First-principles data

1. TiSi (space group P213), on the lattice of MnSi: PBEsol+DMFT electronic heat capacity coefficient 4.490 mJ/(mol K²)
2. Ti8V3CrIr4 (space group Pm-3m): PBEsol+DMFT electronic heat capacity coefficient 114.50 mJ/(mol K²)
3. Co3Ag2Ni (space group C2/m): PBEsol+DMFT electronic heat capacity coefficient 139.44 mJ/(mol K²)
4. WMo2Cr (space group P4/mmm): PBEsol+DMFT electronic heat capacity coefficient 7.556 mJ/(mol K²)
5. AlTi₃N (space group No. 221), ε = +3.6% along [001], all other strain components zero: PBEsol+DMFT electronic heat capacity coefficient 11.730 mJ/(mol K²)
6. FeLaMg₂Ba (space group No. 123): PBEsol+DMFT electronic heat capacity coefficient 13.455 mJ/(mol K²)
7. In₂Ni (space group No. 225): PBEsol+DMFT (remark: doubtful: the k-mesh, or the interpolation on it, may be too coarse) electronic heat capacity coefficient 3.456 mJ/(mol K²)
8. Ni2GeS4 (space group Fd-3m), +3% biaxial strain in the (001) plane: PBEsol+DMFT electronic heat capacity coefficient 23.303 mJ/(mol K²)
9. Pb2RuTaO6 (space group P4/mmm): PBEsol+DMFT electronic heat capacity coefficient 25.87 mJ/(mol K²)
10. Cr4SbP7 (space group P1): PBEsol+DMFT electronic heat capacity coefficient 15.72 mJ/(mol K²)
11. Nb₂HfS₆ (space group No. 162): PBEsol+DMFT electronic heat capacity coefficient 12.888 mJ/(mol K²)
12. Fe₉Y₂La (space group No. 166): PBEsol+DMFT electronic heat capacity coefficient 250.3 mJ/(mol K²)
13. V₂CrCN₂ (space group No. 69), under biaxial strain of -0.5% in the (001) plane: PBEsol+DMFT electronic heat capacity coefficient 19.638 mJ/(mol K²)
14. AlCu₂Co₂(001) (space group No. 139), 14.2 Å slab: PBEsol+DMFT electronic heat capacity coefficient 29.850 mJ/(mol K²)
15. D022 NbAl3 (space group I4/mmm), (100) surface, 3.8 Å film: PBEsol+DMFT electronic heat capacity coefficient 11.816 mJ/(mol K²)
16. SrPdCuAsSb (space group P4/nmm), (100) surface, 4.5 Å film: PBEsol+DMFT electronic heat capacity coefficient 3.320 mJ/(mol K²)
17. Ga₂Co₂Sr (space group No. 139): PBEsol+DMFT electronic heat capacity coefficient 3.095 mJ/(mol K²)
18. NbPb₂O₄ (space group No. 139): PBEsol+DMFT electronic heat capacity coefficient 9.044 mJ/(mol K²)
19. Fe₂NbZrP₂ (space group No. 31), strained +1.5% in shear between [001] and [010]: PBEsol+DMFT electronic heat capacity coefficient 9.654 mJ/(mol K²)
20. AlCoIrMg (space group No. 216): PBEsol+DMFT electronic heat capacity coefficient 4.860 mJ/(mol K²)
21. Mn₂CrSi(110) (space group No. 123), 7.9 Å slab: PBEsol+DMFT electronic heat capacity coefficient 19.292 mJ/(mol K²)
22. Hf4NbC5 (space group I4/m): PBEsol+DMFT electronic heat capacity coefficient 4.87 mJ/(mol K²)
23. MoCu2 (space group I4/mmm): PBEsol+DMFT electronic heat capacity coefficient 5.205 mJ/(mol K²)
24. VS₂ (space group No. 166): PBEsol+DMFT electronic heat capacity coefficient 11.001 mJ/(mol K²)
25. ZnCoSc (space group No. 74): PBEsol+DMFT electronic heat capacity coefficient 5.388 mJ/(mol K²)
26. Ga₅NiPdSr (space group No. 44), strained +6.75% in shear between [100] and [001]: PBEsol+DMFT electronic heat capacity coefficient 5.728 mJ/(mol K²)
27. ZrTa2MoSi2 (space group Fmm2): PBEsol+DMFT electronic heat capacity coefficient 7.716 mJ/(mol K²)
28. Co₂CaB₂N(100) (space group No. 139), 6.9 Å slab: PBEsol+DMFT electronic heat capacity coefficient 16.926 mJ/(mol K²)
29. PdAg₃Co₁₂ (space group No. 187): PBEsol+DMFT electronic heat capacity coefficient 294.2 mJ/(mol K²)
30. W₂V (space group No. 12): PBEsol+DMFT electronic heat capacity coefficient 4.107 mJ/(mol K²)
31. TiAl5 (space group C2/m), (010) surface, 12.8 Å film: PBEsol+DMFT electronic heat capacity coefficient 8.658 mJ/(mol K²)
32. RhTa (space group No. 11): PBEsol+DMFT electronic heat capacity coefficient 3.120 mJ/(mol K²)